When Tl2LaCl5 (#62) is calculated with HSE06, the total magnetic moment per atom is 0.0 μ_B/atom.
We ran r2SCAN+D3(BJ) on ordered KGaS1.5Te0.5 (#156) (at 1 GPa) and found that its frequency of the lowest Γ-point optical mode (negative values denote imaginary frequencies) is -599.2 1/cm.